Computed values

Q: What does HSE06 give for ordered BaS₀.₅Se₀.₅ (R3̄m)?
A: The unit cell volume (hexagonal axes) is 415.0 Å³, the number of atoms in the cell is 12 and the volume per atom is 34.58 Å³.

Task: estimate the MACE-MPA-0 (machine-learned potential) result for Sn₂HgZn₃Te₆ (P3m1).
Answer: unit cell volume 428.0 Å³ and number of formula units Z 1

Task: estimate the r²SCAN result for LuSc₃As₄ (Pm3̄m).
Answer: unit cell volume (8 atoms) 169.6 Å³

Task: estimate the r2SCAN+U result for beta-ferrous sulfate.
Answer: unit cell volume (24 atoms) 286.3 Å³ and volume per atom 11.93 Å³

Task: estimate the PBEsol result for Co₂AlGe (P4/mmm).
Answer: unit cell volume 45.76 Å³ and number of atoms in the cell 4

Task: estimate the PBEsol+D3(BJ) result for lanthanum fluoride (P6₃/mmc).
Answer: unit cell volume 106.7 Å³ and number of atoms in the cell 8

Task: estimate the PET-OMAD-S (machine-learned potential) result for LN-type zinc metatitanate.
Answer: unit cell volume (hexagonal axes, Z = 6) 305.6 Å³ and volume per atom 10.19 Å³

Task: estimate the HSE06 result for Mg₂CdHg₂Te₅ (C2).
Answer: unit cell volume 693.8 Å³ and number of formula units Z 2

Task: estimate the PBE result for indium (P6₃/mmc).
Answer: unit cell volume (4 atoms) 110.1 Å³

Task: estimate the PBEsol result for Li6S2HBr (C2).
Answer: unit cell volume 341.3 Å³ and number of formula units Z 2

Q: What does EAM (force field) give for PtAu₄Ag₄ (I4/mmm)?
A: The unit cell volume is 296.2 Å³, the number of formula units Z is 2 and the volume per atom is 16.45 Å³.

Task: estimate the PBEsol result for Cu₂ZnHg₃B₂Se₈ (C2).
Answer: unit cell volume (32 atoms) 678.5 Å³

Task: estimate the PBEsol result for NiPtSn₂ (P3̄m1).
Answer: unit cell volume 73.45 Å³ and number of atoms in the cell 4

Task: estimate the r2SCAN+rVV10 result for Cs₃PmBi₂Te₆ (C2/m).
Answer: unit cell volume 973.7 Å³, number of atoms in the cell 24 and volume per atom 40.57 Å³

Task: estimate the PET-OMAD-S (machine-learned potential) result for BaHf2W2S6 (P4/mmm).
Answer: unit cell volume 216.0 Å³ and number of formula units Z 1

Q: What does PET-OMAD-S (machine-learned potential) give for V4Al3 (I4/mmm)?
A: The unit cell volume (Z = 2) is 196.8 Å³.

Q: What does PBE+U give for GdIn₃Ga₆Al (R3̄c)?
A: The unit cell volume (hexagonal axes) is 1515 Å³ and the number of atoms in the cell is 66.

Task: estimate the SevenNet-l3i5+D3(BJ) (machine-learned potential) result for ordered HgS₀.₂₅Te₀.₇₅ (P4̄3m).
Answer: unit cell volume 262.7 Å³ and number of atoms in the cell 8

Q: What does PBEsol give for VFe2Al (Fm-3m)?
A: The unit cell volume is 179.1 Å³ and the number of atoms in the cell is 16.

Task: estimate the PET-MAD-S 1.6 (machine-learned potential) result for Cs₃RbAu₄ (Pm3̄m).
Answer: unit cell volume 361.2 Å³ and number of formula units Z 1

Q: What does PBEsol give for tantalum carbide (P6̄2m)?
A: The unit cell volume (6 atoms) is 71.57 Å³.

Task: estimate the r²SCAN result for Ba₂Y₂Ni₄Ir₃H₂ (C2/m).
Answer: unit cell volume 549.6 Å³, number of formula units Z 2 and volume per atom 21.14 Å³

Q: What does r²SCAN give for ordered ZnSe₀.₄Te₀.₆ (I4̄m2)?
A: The unit cell volume (20 atoms) is 523.3 Å³.

Q: What does PBEsol give for MoWB₈ (C2/m)?
A: The unit cell volume is 168.3 Å³ and the number of formula units Z is 2.